DFT results

GGA-PBEsol gives FeMo7 (No. 229) (remark: another spin order may be lower) a total magnetic moment of 1.9 μB per formula unit.
LDA gives iron phosphorus trisulfide (FePS3) (No. 12) (remark: other calculations of this phase find no net moment) a magnetic moment of 4.0 μB per formula unit.
r²SCAN gives Na2Cu2ThTe4 (No. 12) a net magnetic moment of 0.00 μB/formula unit.
LDA gives HfVGa4 (Pmmm) (remark: another spin order may be lower) a magnetic moment per formula unit of 0.68 μB.
r²SCAN+U predicts that BaPbCr2O5 (No. 1) has a total magnetic moment per formula unit of 0.00 μB.
r²SCAN predicts that ZrMnSi (Pnma) has a magnetic moment of 0.00 μB/formula unit.
r²SCAN predicts that Nb3In (Pm-3n) has a total spin moment of 0.00 μB per formula unit.
r²SCAN gives LiPt2Ga (No. 123) a magnetic moment of 0.00 μB/formula unit.
r²SCAN predicts that IrZn (No. 221) has a net magnetic moment of 0.00 μB/formula unit.
r²SCAN+rVV10 gives Sr(SH)I (No. 11) a total spin moment of 0.00 μB per formula unit.
r²SCAN predicts that Sc2MgIn (No. 63) has a total spin moment of 0.00 μB/formula unit.
r²SCAN gives SrTa4O6 (No. 123) a total magnetic moment of 0.00 μB per formula unit.